DFT results

[AM05] Ag2TeI4 (I4/m): wavenumber of the lowest-lying optical phonon at the Brillouin zone centre (negative if imaginary) = 31.96 1/cm
[PET-OMAD-S (machine-learned potential)] In3P2As (C2/m): wavenumber of the lowest-lying optical phonon at the Brillouin zone centre (negative if imaginary) = 37.37 1/cm, κl,avg (300 K) = 11.24 W/m-K, average κL at room temperature (isotopically pure) = 11.26 W/m-K
[DFT (PBEsol)] In2GaAl3Sb6 (P3m1): wavenumber of the lowest-lying optical phonon at the Brillouin zone centre (negative if imaginary) = 25.40 1/cm, κl,avg (300 K) = 9.807 W/m-K, lattice thermal conductivity perpendicular to the c axis at room temperature = 11.73 W/m-K, average κL at room temperature (isotopically pure) = 9.911 W/m-K
[hybrid DFT (HSE06)] VAu4 (I4/mmm): wavenumber of the lowest-lying optical phonon at the Brillouin zone centre (negative if imaginary) = 46.03 1/cm
[hybrid DFT (HSE06)] Rb2KTlCl4 (P2/m): wavenumber of the lowest-lying optical phonon at the Brillouin zone centre (negative if imaginary) = 34.28 1/cm
[SevenNet-l3i5 (machine-learned potential)] Ti2CuAg3 (P-6m2), -1.5% (11-20) biaxial strain: wavenumber of the lowest-lying optical phonon at the Brillouin zone centre (negative if imaginary) = -48.31 1/cm
[GAM] CsNaSe (P4/nmm): wavenumber of the lowest-lying optical phonon at the Brillouin zone centre (negative if imaginary) = 43.72 1/cm, mean electronic dielectric constant ε∞ = 4.010, isotropically averaged refractive index n(λ → ∞) = 2.003, linear birefringence (e-ray index minus o-ray index) = -0.010
[HSE06+D3(BJ)] MgAcGeBr (R-3m): wavenumber of the lowest-lying optical phonon at the Brillouin zone centre (negative if imaginary) = 37.96 1/cm
[PET-OMat-S (machine-learned potential)] CrB-type NiB: wavenumber of the lowest-lying optical phonon at the Brillouin zone centre (negative if imaginary) = 203.6 1/cm
[DFT (r2SCAN)] Nb2Pt (I4/mcm), +1.6% biaxial strain in the (001) plane, other dimensions held: wavenumber of the lowest-lying optical phonon at the Brillouin zone centre (negative if imaginary) = 86.37 1/cm
[SG4] SrCaPtCu (F-43m): wavenumber of the lowest-lying optical phonon at the Brillouin zone centre (negative if imaginary) = 58.73 1/cm
[PET-OMat-S (machine-learned potential)] MgSiO3 (R32): wavenumber of the lowest-lying optical phonon at the Brillouin zone centre (negative if imaginary) = 218.3 1/cm, κl,avg (300 K) = 14.07 W/m-K, lattice thermal conductivity perpendicular to the c axis at room temperature = 12.34 W/m-K, phonon thermal conductivity along the c-axis at room temperature = 17.54 W/m-K, average κL at room temperature (isotopically pure) = 14.22 W/m-K [measured: MgSiO3 (enstatite, Pbca): thermal conductivity = 4.34 W/(m K) (293 K), thermal conductivity = 4.47 W/(m K) (293 K)]